DFT results

| formula | space group | system | theory | remark | result |
|---|---|---|---|---|---|
| amorphous Zn80Al20 oxide | - | - | r2SCAN+rVV10 | a learned potential made the glass | density 4.965 g/cm³; Young's modulus 94.543 GPa; mean coordination of the cations 4.145; mean bond length 1.939 Å; formation energy -1.934 eV/atom |
| Ba2Pd6AlB | C2/m | neutral Pd vacancy, 30-atom cell, from the pure elements | MACE-MPA-0 (machine-learned potential) | - | formation energy 1.22 eV |